With DFT-PBE, we obtain for Co5Tb3Si in Imma a volume of the unit cell (Z = 4) of 587.5 Å³. With SG4, we obtain for Au5Ta in Cmmm a volume of the unit cell (Z = 2) of 204.4 Å³. Calculations on WLu2O6 in P42/mnm with DFT-PBE yield a volume of the unit cell of 238.7 Å³ and a number of atoms in the cell of 18. Calculations on TlLa2NaSe3S in P1 with hybrid DFT (HSE06) yield a volume of the unit cell of 483.1 Å³, a number of atoms in the cell of 16 and a volume per atom of 30.19 Å³. Calculations on Mg2Ca3Sr2 in Cmmm with DFT (r2SCAN) yield a volume of the unit cell of 565.2 Å³ and a number of formula units Z of 2. With SCAN, we obtain for Li2GeF6 in P-31m a volume of the unit cell of 85.83 Å³ and a number of formula units Z of 1. Calculations on Mn2Ca2O5 in Pbam with DFT-PBEsol (remark: not the ground state) yield a volume of the unit cell of 203.9 Å³ and a number of formula units Z of 2. With r2SCAN+rVV10, we obtain for CaNd2Po4 in P2/m a volume of the unit cell (7 atoms) of 267.9 Å³ and a volume per atom of 38.27 Å³.